First-principles data

L12 Zn$_{3}$Ti by DFT-LDA => unit cell volume (Z = 1) 55.44 Å³
orthorhombic RhY$_{4}$Te$_{3}$ (space group Cmmm, No. 65) by r²SCAN => unit cell volume (16 atoms) 456.8 Å³
cubic PtSi (platinum silicide) (space group P2$_{1}$3, No. 198) by GGA-PBE => unit cell volume (8 atoms) 121.8 Å³
tetragonal YSbSe (space group I4/mmm, No. 139) by r2SCAN+rVV10 => unit cell volume (12 atoms) 302.2 Å³
orthorhombic Pb$_{3}$Pd (space group Cmce, No. 64) by r²SCAN => unit cell volume 836.2 Å³, number of formula units Z 8
orthorhombic Ni$_{5}$CeB$_{2}$ (space group Immm, No. 71) by r²SCAN => unit cell volume (16 atoms) 179.0 Å³
orthorhombic TiZrPbSnO$_{6}$ (space group Pmm2, No. 25) by GGA-PBEsol => unit cell volume 135.4 Å³, number of atoms in the cell 10
triclinic WSr$_{2}$O$_{4}$S (space group P$\bar{1}$, No. 2) by r²SCAN => unit cell volume (Z = 6) 878.9 Å³